First-principles data

Ba$_{2}$TlTaO$_{6}$ in Fm$\bar{3}$m was studied in DFT-r2SCAN, where its ΔE$_{f}$ equals -2.67 eV/atom. Within DFT-r2SCAN, Ba2AuO3 in Cmcm is found to have an average volume per atom of 18.5 Å³ per atom. aluminum lutetium hafnium scandium oxide glass (Al$_{0.47}$Lu$_{0.24}$Hf$_{0.17}$Sc$_{0.12}$O$_{1.585}$) was studied in r2SCAN with HSE06's shift (remark: a learned potential made the glass), where its computed Tauc optical gap equals 5.690 eV and its refractive index n at λ = 633 nm equals 1.901. the LuRh$_{2}$(100)/GdTaO$_{4}$(001) interface was studied in r2SCAN+rVV10, where its minimum distance across the interface d$_{min}$ equals 2.09 Å and its interface dipole (ID) equals -0.60 eV. Within DFT-r2SCAN, Rh$_{5}$Sn$_{3}$ in Pbam is found to have an average volume per atom of 16.0 Å³ per atom. Within r2SCAN+rVV10, C$_{18}$H$_{34}$CoN$_{4}$O$_{14}$ in P$\bar{1}$ is found to have a ratio of bulk modulus to shear modulus of 2.38, a longitudinal sound velocity of 4.17 km/s, a transverse elastic wave velocity v$_{t}$ of 2.17 km/s, a Debye sound velocity v$_{D}$ of 2.42 km/s, a θ$_{D}$ of 351 K and an amorphous limit of the lattice thermal conductivity of 1.1 W m⁻¹ K⁻¹. Within DFT-r2SCAN, Sr2Au4ZnGa3 in P-4m2 is found to have a free-carrier plasma frequency of 4.93 eV, a Fermi-surface rms average of v$_{F}$ of 6.57 ×10⁵ m/s, a product of resistivity and mean free path of 14.1 ×10⁻¹⁶ Ω m², a minimum plasma energy ħω_p of 4.28 eV, a maximum plasma frequency of 5.23 eV and a ρ × λ (best axis) of 12.1 ×10⁻¹⁶ Ω m². the Pt(110)/SrN$_{2}$O$_{6}$(110) interface, coincidence cell 2 was studied in r2SCAN+rVV10 (remark: this method failed a lab check: work of separation), where its work of interfacial separation equals 0.626 J/m^2. Li$_{5}$InO$_{4}$ in P2/m was studied in MS-PBEl, where its ΔE$_{f}$ equals -1.77 eV/atom. Within r2SCAN0, of the electrons alone, at long wavelengths, Rb$_{3}$ReO$_{5}$ in P$\bar{1}$ is found to have a refr. index of 1.585 and a Δn of 0.051. Within r2SCAN+U, Ba2MnScO6 in Fm-3m is found to have an interband part of Im ε(ω) at a photon energy of 3 eV of 1.6 and an interband part of Im ε(ω) at a photon energy of 5 eV of 2.5. Within DFT-r2SCAN, Ba$_{2}$TaO$_{3}$N in Cmcm is found to have a B$_{0}$ of 117 GPa. Gd$_{2}$RuPt in P4/mmm was studied in DFT-r2SCAN, where its DOS(E$_{F}$) equals 0.24 per eV per atom. Within TPSSh, AgTl$_{2}$TaO$_{4}$ in Cm (on the lattice of KTl2TaO4) is found to have a computed E$_{g}$ of 3.50 eV. Mn2Se3S in Pm (at 600 K) was studied in r2SCAN+rVV10, where its heat-carrier mean free path (median) equals 24 nm, its κ-weighted median phonon speed equals 2.3 km/s and its median relaxation time τ of the heat carriers equals 8.8 ps. Within DFT-r2SCAN, Y2Ni2Si2C in C2/m is found to have a small-sphere absorption in water over the 400–700 nm range of 17 μm²/μm³ and a small-sphere absorption in water over the 700–1350 nm range of 8.6 μm²/μm³.